Simulation summary

stannite-type copper magnesium tin sulfide | r²SCAN | electronic contribution to the dielectric constant: 7.72 | ionic dielectric constant: 2.29 | refractive index (RI): 2.78 | linear birefringence: 0.179 | sub-bandgap reflectance: 0.222 | electronic dipole polarizability: 27.2 Å³ per formula unit
cubic iron diselenide | r²SCAN | electronic contribution to the dielectric constant: 17.6 | ionic dielectric constant: 4.29 | refractive index (RI): 4.19 | linear birefringence: 0.000 | sub-bandgap reflectance: 0.378 | electronic dipole polarizability: 9.71 Å³ per formula unit
trigonal Bi2Ca2Se5 (P-3m1) | HSE | electronic contribution to the dielectric constant: 8.92 | refractive index (RI): 2.99 | linear birefringence: 0.514 | sub-bandgap reflectance: 0.248 | electronic dipole polarizability: 43.2 Å³ per formula unit
K2SnO2 (P212121) | r²SCAN | electronic contribution to the dielectric constant: 3.51 | ionic dielectric constant: 4.93 | refractive index (RI): 1.87 | linear birefringence: 0.049 | sub-bandgap reflectance: 0.093 | electronic dipole polarizability: 11.8 Å³ per formula unit
YCuW2O8 (P-1) | HSE | electronic contribution to the dielectric constant: 4.36 | refractive index (RI): 2.09 | linear birefringence: 0.198 | sub-bandgap reflectance: 0.124 | electronic dipole polarizability: 19.5 Å³ per formula unit
tetragonal BeCd4Se5 (I-4) | r²SCAN and r²SCAN+rVV10 | electronic contribution to the dielectric constant: 6.37 | ionic dielectric constant: 3.38 | refractive index (RI): 2.52 | linear birefringence: 0.011 | sub-bandgap reflectance: 0.187 | electronic dipole polarizability: 39.2 Å³ per formula unit
rhombohedral AgBiSe2 (R-3m) | HSE | electronic contribution to the dielectric constant: 17.0 | refractive index (RI): 4.12 | linear birefringence: 0.501 | sub-bandgap reflectance: 0.371 | electronic dipole polarizability: 20.0 Å³ per formula unit
rhombohedral Bi2STe2 (R3m) | HSE | electronic contribution to the dielectric constant: 18.7 | refractive index (RI): 4.32 | linear birefringence: 1.062 | sub-bandgap reflectance: 0.390 | electronic dipole polarizability: 32.4 Å³ per formula unit